DFT results

Within r2SCAN, Co₂Pd₂Pt₃ [C2/m] is found to have a modulus of rigidity (G) of 80.0 GPa, a Young's modulus of elasticity of 214 GPa, a lateral contraction ratio ν of 0.34, a mass per unit volume of 15.3 g cm⁻³, a bulk modulus of 216 GPa and a universal anisotropic index of 0.90.

Within r2SCAN, Y3CSb [P4/mbm] is found to have a modulus of rigidity (G) of 53.1 GPa, a Young's modulus of elasticity of 132 GPa, a lateral contraction ratio ν of 0.24, a mass per unit volume of 5.75 g cm⁻³, a bulk modulus of 85.4 GPa and a universal anisotropic index of 0.01.

henmilite B₂Ca₂CuH₁₂O₁₂ [P-1] was studied in r2SCAN, where its modulus of rigidity (G) equals 27.6 GPa, its Young's modulus of elasticity equals 69.1 GPa, its lateral contraction ratio ν equals 0.25, its mass per unit volume equals 2.57 g cm⁻³, its bulk modulus equals 45.8 GPa and its universal anisotropic index equals 0.29. Measurements on Ca2Cu(B(OH)4)2(OH)4 (henmilite, P-1) find a density of 2.52 g/cm³ (calculated from X-ray cell).

Within r²SCAN+rVV10, F₂O₆P₂Pt [P-3] is found to have a modulus of rigidity (G) of 29.0 GPa, a Young's modulus of elasticity of 68.4 GPa, a lateral contraction ratio ν of 0.18, a mass per unit volume of 4.80 g cm⁻³, a bulk modulus of 30.6 GPa and a universal anisotropic index of 2.0.

Within r²SCAN+rVV10, Pb3O2Br2 [Pnma] is found to have a modulus of rigidity (G) of 13.9 GPa, a Young's modulus of elasticity of 35.7 GPa, a lateral contraction ratio ν of 0.29, a mass per unit volume of 7.68 g cm⁻³, a bulk modulus of 27.1 GPa and a universal anisotropic index of 1.0.

Within r2SCAN, Ba₆CaSr₅ [Immm] is found to have a modulus of rigidity (G) of 6.8 GPa, a Young's modulus of elasticity of 16.7 GPa, a lateral contraction ratio ν of 0.23, a mass per unit volume of 2.97 g cm⁻³, a bulk modulus of 10.4 GPa and a universal anisotropic index of 1.6.

Within r2SCAN, O₄ScY [Cm] is found to have a modulus of rigidity (G) of 75 GPa and a Young's modulus of elasticity of 196 GPa.

Nb3GaC2 [P63/mmc] was studied in r2SCAN, where its modulus of rigidity (G) equals 140 GPa and its Young's modulus of elasticity equals 346 GPa.

CaIn₂Sb₂ [R-3m] was studied in r²SCAN+rVV10, where its modulus of rigidity (G) equals 24 GPa and its Young's modulus of elasticity equals 61 GPa.

Within r²SCAN+rVV10, Ba₂S₃SeZr [Immm] is found to have a modulus of rigidity (G) of 29.1 GPa, a Young's modulus of elasticity of 75.1 GPa, a lateral contraction ratio ν of 0.29, a mass per unit volume of 4.45 g cm⁻³, a bulk modulus of 59.1 GPa and a universal anisotropic index of 0.75.

Within r2SCAN, CuHf₄Zr [P4/mmm] is found to have a modulus of rigidity (G) of 48.5 GPa, a Young's modulus of elasticity of 127 GPa, a lateral contraction ratio ν of 0.31, a mass per unit volume of 11.6 g cm⁻³, a bulk modulus of 109 GPa and a universal anisotropic index of 0.57.

Mn [R3c] was studied in r2SCAN, where its modulus of rigidity (G) equals 50.9 GPa, its Young's modulus of elasticity equals 122 GPa, its lateral contraction ratio ν equals 0.19, its mass per unit volume equals 6.38 g cm⁻³, its bulk modulus equals 66.3 GPa and its universal anisotropic index equals 0.93. In the lab, Mn (I-43m) shows a shear modulus of 76.49 GPa, a Young's modulus of 200 GPa (293 K) and a density of 7.43 g/cm³. In the lab, Mn (cubic) shows a Poisson's ratio of 0.24. In the lab, Mn (cubic, I-43m) shows a bulk modulus of 125 GPa (293 K, adiabatic).

Within r²SCAN+U, LiNbO3-type MnO₃Ti is found to have a modulus of rigidity (G) of 75.6 GPa, a Young's modulus of elasticity of 198 GPa, a lateral contraction ratio ν of 0.31, a mass per unit volume of 4.65 g cm⁻³, a bulk modulus of 169 GPa and a universal anisotropic index of 0.36. Measurements on it find a density of 4.68 g/cm³ (LiNbO3 structure (MnO3Ti-II)) and a bulk modulus of 158 GPa (LiNbO3 type, MnO3Ti II).

Within r²SCAN+U, ilmenite-type MnSnO3 [R-3] is found to have a modulus of rigidity (G) of 56.9 GPa, a Young's modulus of elasticity of 152 GPa, a lateral contraction ratio ν of 0.34, a mass per unit volume of 6.08 g cm⁻³, a bulk modulus of 155 GPa and a universal anisotropic index of 0.63. In experiments on MnSnO3 (perovskite structure, Pnma), the bulk modulus is 196 GPa (powder, isothermal, zero-pressure value from 7-20 GPa data, derivative assumed 4, static compression).

perovskite LaO₃V [Pnma] was studied in r²SCAN+U, where its modulus of rigidity (G) equals 87 GPa and its Young's modulus of elasticity equals 224 GPa.

AgCu₄Sm [F-43m] was studied in r2SCAN, where its modulus of rigidity (G) equals 39.3 GPa, its Young's modulus of elasticity equals 106 GPa, its lateral contraction ratio ν equals 0.35, its mass per unit volume equals 9.36 g cm⁻³, its bulk modulus equals 116 GPa and its universal anisotropic index equals 0.03.

Within r2SCAN, Ag₄AlMg₃ [R-3m] is found to have a modulus of rigidity (G) of 35.5 GPa, a Young's modulus of elasticity of 92.8 GPa, a lateral contraction ratio ν of 0.31, a mass per unit volume of 6.34 g cm⁻³, a bulk modulus of 80.2 GPa and a universal anisotropic index of 2.6.

Within r2SCAN, In₂O₉Te₃ [Pnma] is found to have a modulus of rigidity (G) of 33.0 GPa, a Young's modulus of elasticity of 84.2 GPa, a lateral contraction ratio ν of 0.28, a mass per unit volume of 6.13 g cm⁻³, a bulk modulus of 61.6 GPa and a universal anisotropic index of 0.52.

Within r2SCAN, IrMg₃Ru₂Sn₃ [P-62m] is found to have a modulus of rigidity (G) of 53.4 GPa, a Young's modulus of elasticity of 140 GPa, a lateral contraction ratio ν of 0.31, a mass per unit volume of 8.69 g cm⁻³, a bulk modulus of 121 GPa and a universal anisotropic index of 0.14.

Cu₃O₄S₄Y₄ [I-42m] was studied in r2SCAN, where its modulus of rigidity (G) equals 41.1 GPa, its Young's modulus of elasticity equals 107 GPa, its lateral contraction ratio ν equals 0.30, its mass per unit volume equals 5.15 g cm⁻³, its bulk modulus equals 86.9 GPa and its universal anisotropic index equals 0.58.

MgPt5As [P4/mmm] was studied in r2SCAN, where its modulus of rigidity (G) equals 78 GPa and its Young's modulus of elasticity equals 208 GPa.

SrGeV2O8 [C2/m] was studied in r2SCAN, where its modulus of rigidity (G) equals 40.6 GPa, its Young's modulus of elasticity equals 101 GPa, its lateral contraction ratio ν equals 0.25, its mass per unit volume equals 3.93 g cm⁻³, its bulk modulus equals 56.7 GPa and its universal anisotropic index equals 1.2.

BFe₄Gd [P6/mmm] was studied in r2SCAN, where its modulus of rigidity (G) equals 85 GPa and its Young's modulus of elasticity equals 213 GPa.

Within r2SCAN, Al₃B₄O₁₂Pr [C2/c] is found to have a modulus of rigidity (G) of 86.9 GPa, a Young's modulus of elasticity of 227 GPa, a lateral contraction ratio ν of 0.31, a mass per unit volume of 4.10 g cm⁻³, a bulk modulus of 187 GPa and a universal anisotropic index of 0.54.

AuMn [P4/mmm] was studied in r2SCAN, where its modulus of rigidity (G) equals 38.4 GPa, its Young's modulus of elasticity equals 104 GPa, its lateral contraction ratio ν equals 0.36, its mass per unit volume equals 12.7 g cm⁻³, its bulk modulus equals 122 GPa and its universal anisotropic index equals 4.7.

Ir₂Ni₂Rh [Cm] was studied in r²SCAN+rVV10, where its modulus of rigidity (G) equals 153 GPa and its Young's modulus of elasticity equals 394 GPa.

Within r²SCAN+rVV10, MoO₁₀TiV₂ [Pc] is found to have a modulus of rigidity (G) of 34 GPa and a Young's modulus of elasticity of 82 GPa.

Within r2SCAN, Co2NiPd6 [Fmmm] is found to have a modulus of rigidity (G) of 67.5 GPa, a Young's modulus of elasticity of 179 GPa, a lateral contraction ratio ν of 0.33, a mass per unit volume of 10.9 g cm⁻³, a bulk modulus of 174 GPa and a universal anisotropic index of 0.87.

Sr2MgPd3Sn4 [P-4m2] was studied in r2SCAN, where its modulus of rigidity (G) equals 23.6 GPa, its Young's modulus of elasticity equals 63.7 GPa, its lateral contraction ratio ν equals 0.35, its mass per unit volume equals 6.87 g cm⁻³, its bulk modulus equals 69.3 GPa and its universal anisotropic index equals 0.27.

C10H6O4N4 [Fmmm] was studied in r²SCAN+rVV10, where its modulus of rigidity (G) equals 17.1 GPa, its Young's modulus of elasticity equals 43.9 GPa, its lateral contraction ratio ν equals 0.28, its mass per unit volume equals 1.83 g cm⁻³, its bulk modulus equals 19.2 GPa and its universal anisotropic index equals 49.

Ir₂Ni₃Rh₂ [C2/m] was studied in r2SCAN, where its modulus of rigidity (G) equals 130 GPa, its Young's modulus of elasticity equals 336 GPa, its lateral contraction ratio ν equals 0.29, its mass per unit volume equals 14.4 g cm⁻³, its bulk modulus equals 266 GPa and its universal anisotropic index equals 0.56.

Ba3Ga2WO9 [P-3m1] was studied in r2SCAN, where its modulus of rigidity (G) equals 60 GPa and its Young's modulus of elasticity equals 158 GPa.